Q: What does r2SCAN meta-GGA give for Li3Al2 (R-3m, rhombohedral)?
A: The plasma frequency is 5.35 eV, the rms Fermi velocity is 9.78 ×10⁵ m/s, the resistivity times mean free path is 16.9 ×10⁻¹⁶ Ω m², the lowest plasma frequency is 5.14 eV, the highest plasma frequency is 5.45 eV and the resistivity times mean free path along best axis is 16.1 ×10⁻¹⁶ Ω m².

Q: What does r2SCAN meta-GGA give for SnSi23 (Pm-3n)?
A: The shear modulus is 49.3 GPa, the Young's modulus is 124 GPa, the Poisson ratio is 0.25, the density is 2.39 g/cm³, the hydrostatic bulk modulus is 83.1 GPa and the universal anisotropy index is 0.04.

Q: What does r2SCAN meta-GGA give for Ba2NiPt4Ge3 (P-4m2, tetragonal)?
A: The sizes of spin moments (with spin-orbit coupling, Ni) is 0.78 μB.

Q: What does PET-OMAD-S (machine-learned potential) give for HfNbZn2 (Fm-3m)?
A: The lowest optical phonon at the zone centre (negative if imaginary) is 159.8 cm⁻¹.